[r²SCAN] Ga6Rh7Zr4 (space group Im-3m, cubic): CIE 1976 lightness = 81, a* value = -7, b* value = 2, colour coordinate C* (CIELAB) = 7
[PBE0] monoclinic HfO2 (space group P21/c), Sc on Hf's site next to Si on Hf's site (remark: the host may rearrange around Sc_Hf–Si_Hf(+1)): trap level Et − Ev (+1/+2) = 0.58 eV, trap level Et − Ev (0/+1) = 0.80 eV